DFT results

## tetragonal LaPt2Si2 in P4/nmm
DFT-r2SCAN results
unit cell volume (10 atoms): 183.0 Å³

## trigonal CsK3Ba8O10 in P-3m1
r²SCAN+rVV10 results
unit cell volume: 982.1 Å³
number of atoms in the cell: 44

## rhombohedral NiCoF6 in R-3
r²SCAN+U results
unit cell volume (hexagonal axes, Z = 3): 262.6 Å³

## hexagonal BaAu5 in P6/mmm
DFT-r2SCAN results
unit cell volume: 134.2 Å³
number of formula units Z: 1

## monoclinic Ca2Pt2SiGe in P2_1
r²SCAN+D3(BJ)+SOC results
unit cell volume: 257.2 Å³
number of formula units Z: 2
volume per atom: 21.43 Å³

## cubic TiCu4Al in F-43m
DFT (LDA) results
unit cell volume: 298.9 Å³
number of formula units Z: 4

## cubic gold in Fm-3m
r²SCAN+rVV10 results
unit cell volume: 69.42 Å³
number of atoms in the cell: 4

## cubic CdHg3S4 in P-43m
DFT-r2SCAN results
unit cell volume (8 atoms): 207.0 Å³

## CdAg in Pm-3m
RPBE results
unit cell volume (2 atoms): 40.86 Å³
volume per atom: 20.43 Å³

## cubic Cs2KRhCl6 in Fm-3m
PET-OMat-S (machine-learned potential) results
unit cell volume: 1260 Å³
number of atoms in the cell: 40

## monoclinic niobium(V) oxide in C2/m
DFT-HSE06 results
unit cell volume: 248.8 Å³
number of formula units Z: 2

## rhombohedral NbSn3S7Se in R3m
MACE-MPA-0 (machine-learned potential) results
unit cell volume (hexagonal axes): 866.1 Å³
number of atoms in the cell: 36

## rhombohedral Hf3Mo2C2N3 in R3m
DFT-HSE06 results
unit cell volume (hexagonal axes): 341.1 Å³
number of atoms in the cell: 30

## tetragonal ZrNi2P2 in I4/mmm
DFT-HSE06 results
unit cell volume (Z = 2): 127.5 Å³

## rhombohedral TaSi3CGe3 in R3m
DFT-r2SCAN results
unit cell volume (hexagonal axes): 451.9 Å³
number of formula units Z: 3
volume per atom: 18.83 Å³

## half-Heusler LuPtSb
MACE-MPA-0 (machine-learned potential) results
unit cell volume: 276.0 Å³
number of formula units Z: 4
volume per atom: 23.00 Å³

## orthorhombic Mn2IrC2 in Cmcm
DFT-PBE results
unit cell volume: 418.8 Å³
number of atoms in the cell: 40

## orthorhombic TaNCl2 in Imm2
r²SCAN+rVV10 results
unit cell volume (8 atoms): 165.3 Å³
volume per atom: 20.66 Å³

## cubic ZrHfRu2 in Fm-3m
AM05 results
unit cell volume: 267.1 Å³
number of formula units Z: 4

## rhombohedral CB4Cl6O in R3m
DFT (LDA) results
unit cell volume (hexagonal axes): 693.1 Å³
number of formula units Z: 3

## cubic gold(I) sulfide in Pn-3m
HSEsol results
unit cell volume (Z = 2): 144.2 Å³
volume per atom: 24.04 Å³

## hexagonal octalithium stannate in P6_3cm
PET-MAD-S 1.6 (machine-learned potential) results
unit cell volume (30 atoms): 295.9 Å³
volume per atom: 9.862 Å³

## monoclinic SnSi6C in Cm
DFT-PBEsol results
unit cell volume (Z = 2): 292.6 Å³

## monoclinic Ca2VWO6 in C2/m
r²SCAN+U results
unit cell volume: 234.6 Å³
number of atoms in the cell: 20